DFT (r2SCAN) run on rhombohedral chromium carbodiimide (Cr2(CN2)3) in No. 167 finished: gravimetric heat capacity (T = 300 K) = 0.755 J g⁻¹ K⁻¹
DFT (r2SCAN) run on Ga8BiAs7 in F-43m finished: gravimetric heat capacity (T = 300 K) = 0.291 J g⁻¹ K⁻¹
DFT (r2SCAN) run on CuAu-ordered GaAlN2 in P-4m2 finished: gravimetric heat capacity (T = 300 K) = 0.525 J g⁻¹ K⁻¹
DFT (r2SCAN) run on cubic ordered GaSb0.125As0.875 in No. 216 finished: gravimetric heat capacity (T = 300 K) = 0.311 J g⁻¹ K⁻¹
r2SCAN+U run on perovskite YTiO3 in Pnma finished: gravimetric heat capacity (T = 300 K) = 0.544 J g⁻¹ K⁻¹
r2SCAN+rVV10 run on tetragonal ordered Ga0.5Al0.5Sb in No. 115 finished: gravimetric heat capacity (T = 300 K) = 0.274 J g⁻¹ K⁻¹
DFT (r2SCAN) run on monoclinic ordered Mg0.125Zn0.875O in No. 8 finished: gravimetric heat capacity (T = 300 K) = 0.521 J g⁻¹ K⁻¹
DFT (r2SCAN) run on tetragonal Cu2HgSiS4 in No. 121 finished: gravimetric heat capacity (T = 300 K) = 0.372 J g⁻¹ K⁻¹
DFT (r2SCAN) run on tetragonal Nb4O5 in No. 137 finished: gravimetric heat capacity (T = 300 K) = 0.388 J g⁻¹ K⁻¹